Computed values

compound & symmetry & system & functional & remark & result \\
\hline
GaAl2BSb4 & Pm & - & TASK & - & hole effective mass (harmonic mean over directions) 0.148 m0 \\
In2Ga3P3As2 & R3m & - & r2SCAN+D3(BJ)-ATM+SOC & - & hole effective mass (harmonic mean over directions) 0.172 m0 \\
NaSrSCl & R3m & - & hybrid DFT (HSE06) & doubtful & hole effective mass (harmonic mean over directions) 1.505 m0 \\
GeH3Cl & Cmc21 & +1% biaxial strain in the (001) plane & rVV10 & doubtful & hole effective mass (harmonic mean over directions) 1.319 m0 \\
TlLi2BiCl6 & R-3 & - & DFT (PBEsol) & - & hole effective mass (harmonic mean over directions) 0.761 m0 \\
Mg4ZnS5 & R3m & +1.5% uniaxial strain along [11-20] & AK13 & - & hole effective mass (harmonic mean over directions) 0.891 m0 \\
beta-cristobalite-type GeO2 & I-42d & - & LAK & doubtful & hole effective mass (harmonic mean over directions) 3.066 m0 \\
Mg2Cd2S3Se & P3m1 & - & HLE17 & - & hole effective mass (harmonic mean over directions) 0.631 m0 \\
Na2SrMgBi2 & P-4m2 & - & mBJ & - & hole effective mass (harmonic mean over directions) 1.668 m0 \\
SnHgZn2S4 & I-42m & - & TASK & - & hole effective mass (harmonic mean over directions) 1.409 m0 \\
NaLaLiInCl6 & R3 & - & hybrid DFT (HSE06) & - & hole effective mass (harmonic mean over directions) 3.671 m0; second-order elastic constant C11 15.54 GPa; second-order elastic constant C12 18.29 GPa; second-order elastic constant C13 11.06 GPa; second-order elastic constant C33 25.91 GPa; second-order elastic constant C44 4.91 GPa \\
CsCdCoH6 & P312 & pressurized to 9 GPa & DFT (PBEsol) & doubtful: two programs disagree under PBEsol & hole effective mass (harmonic mean over directions) 7.515 m0 \\